Computed values

1. Hf3RhIr2Al3 (P-62m): r²SCAN N_5d(E_F) of Hf in states/(eV·Hf atom) 0.45, N_4d(E_F) of Rh in states/(eV·Rh atom) 0.47, N_5d(E_F) of Ir in states/(eV·Ir atom) 0.35, N_3p(E_F) of Al in states/(eV·Al atom) 0.37
2. Cu3Si (Fm-3m, no. 225): r²SCAN DOS at E_F 0.21 per eV per atom
3. film of rhodium(111) on germanium dioxide (100) (rutile structure): r2SCAN+rVV10 with HSE06 band edges n-type SBH 0.28 eV
4. In2NiFeLa6 (I4mm, no. 107): r²SCAN unscreened Drude plasma energy 3.68 eV, ħω of the lowest plasmon 10.41 eV, plasmonic figure of merit −ε′/ε″ at 633 nm 0.05, α_s (opaque sample) 42 %, daylight transmittance of a 10 nm film 24 %, hyperbolic bandwidth 0.00 eV
5. Ga3RuSc3Ge2 (P-62m, no. 189): r²SCAN absorptive part of the interband relative permittivity at 0.5 eV 17, absorptive part of the interband relative permittivity at 0.75 eV 21, absorptive part of the interband relative permittivity at 1 eV 26, absorptive part of the interband relative permittivity at 1.25 eV 17, absorptive part of the interband relative permittivity at 1.5 eV 18, absorptive part of the interband relative permittivity at 2 eV 19
6. BeRh3Ce2 (R-3m, no. 166): r²SCAN ħω_p 2.96 eV, root-mean-square Fermi velocity 2.80 ×10⁵ m/s, ρλ 18.0 ×10⁻¹⁶ Ω m², min. plasma freq. 2.59 eV, maximum plasma frequency 3.58 eV, product of resistivity and electron mean free path along the most favourable axis 12.7 ×10⁻¹⁶ Ω m²
7. Al3RuLa2 (R-3m, no. 166): r²SCAN absorptive part of the interband relative permittivity at 3 eV 18, absorptive part of the interband relative permittivity at 5 eV 8.1
8. Zr2NbAu (P4/mmm): r²SCAN intensity reflection coefficient at 450 nm 52 %, intensity reflection coefficient at 550 nm 56 %, intensity reflection coefficient at 633 nm 59 %, intensity reflection coefficient at 650 nm 60 %
9. Zn4PtRh3 (R-3m, no. 166): r²SCAN CIE L* 78, CIELAB a* -2, CIELAB b* (+ yellow, − blue) 3, metric chroma C*_ab 4
10. LaSn3 on SiGe(110): r²SCAN interface energy per unit area 0.52 J m⁻²
11. Na3AcBi2S6 (C2/m): r2SCAN shifted to the HSE06 gap + SOC refractive index along c* at a wavelength of 589 nm 2.91, refractive index n along [010] at λ = 589 nm 3.19, a-axis refractive index at 589 nm 3.19
12. ZnCu2GeSe2S2 (Fmm2, no. 42), negative charge carriers (e⁻): HSE06 + SOC maximum power factor divided by relaxation time at 300 K 3.9 ×10¹⁰ W/(m K² s), maximum power factor divided by relaxation time at 600 K 13 ×10¹⁰ W/(m K² s), maximum power factor divided by relaxation time at 900 K 25 ×10¹⁰ W/(m K² s)
13. CuAl(Te1−xSex)2 (x = 0.375) (I-42d, no. 122), disordered solid solution: r2SCAN+rVV10 volume 25 Å^3/atom
14. Ba2Bi2CuZnF14 (C2/c): r2SCAN+U computed smallest direct gap 3.17 eV, computed band-gap energy (incl. SOC) 3.11 eV
15. AlInBSb3 (Cm, no. 8): GGA-PBEsol ΔE_f 0.2 eV per atom
16. molybdenum(110)/single-layer antimony telluride contact: r2SCAN+rVV10 with HSE06 band edges (remark: the sheet didn't stay whole; this method failed a lab check: a barrier's change between two contacts, against spectra) n-type SBH -0.343 eV, p-type SBH 1.08 eV
17. Na6CdCl8 (Fm-3m): r²SCAN computed smallest direct gap 4.87 eV
18. Ag2ZnIn2S5 (Cm): r²SCAN formation energy relative to the convex hull 21 meV per atom, atomisation energy per atom 3.31 eV per atom, crystallographic density D_x 4.75 g cm⁻³
19. Pt3Pd4P2 (P-1, no. 2): r²SCAN DOS at E_F 0.45 per eV per atom
20. Sc2YSe3 (P-3m1, no. 164): GGA-PBEsol D(E) averaged from about 0.2 eV below to about 0.2 eV above E_F 0.551 states/eV per atom
21. FeMgLiO3 (C2, no. 5), neutral V_Li, periodic cell with 36 atoms: PBEsol+U total spin moment m_s of the cell 1.001 Bohr magnetons, largest on-site spin moment 4.298 Bohr magnetons
22. tetragonal molybdenum dioxide (100)/IGZO(11-20) Schottky contact: r2SCAN+rVV10 with HSE06 band edges (remark: this method failed a lab check: a barrier's change between two metals on one substrate) n-type SBH 0.17 eV, p-type SBH 2.82 eV
23. ordered zinc blende GaInAs2, S_i diffusion, q = 0: r²SCAN hopping barrier within the (0 0 1) plane 0.88 eV
24. Ca2Rh3Ga (R-3m): r²SCAN absorptive part of the interband relative permittivity at 0.5 eV 55, absorptive part of the interband relative permittivity at 0.75 eV 53, absorptive part of the interband relative permittivity at 1 eV 45, absorptive part of the interband relative permittivity at 1.25 eV 35, absorptive part of the interband relative permittivity at 1.5 eV 24, absorptive part of the interband relative permittivity at 2 eV 22
25. ZnIn4ON4 (Cmc21): r2SCAN+rVV10 rigidity modulus 51 GPa, E-modulus 136 GPa
26. Fe3Ta2Ge (P63/mmc, no. 194): r²SCAN total DOS at the Fermi energy calculated with SOC 0.88 per eV per atom
27. Cs2RbAlCl6 (Fm-3m): r2SCAN+rVV10 mean Bader effective charge Q_B of Cs 0.89 e, mean Bader effective charge Q_B of Rb 0.85 e, mean Bader effective charge Q_B of Al 2.48 e, mean Bader effective charge Q_B of Cl -0.85 e
28. AlAgTe2 (I-42d, no. 122): HSE06+D3 net magnetization 0.0 μ_B/atom
29. magnesium chloride (0001)/c-BN(100), lattice match 2: r2SCAN+rVV10 work of separation 0.262 J m⁻², shortest nearest-neighbour distance across the interface 2.98 Å, interfacial dipole -0.181 eV
30. C16H10Br2F4N2 (P-1, no. 2): r2SCAN+rVV10 energy spacing of the two uppermost valence bands 0.03 eV
31. IrTiF5 (C2/c, no. 15): r2SCAN+U crystallographic density D_x 5.74 g cm⁻³, decomposition energy (negative if stable) 427 meV per atom
32. PuRb3Br7 (Cm, no. 8): r2SCAN+rVV10 formation energy relative to the convex hull 57 meV per atom, atomisation energy per atom 3.31 eV per atom, crystallographic density D_x 4.17 g cm⁻³, formation energy with SOC -1.812 eV per atom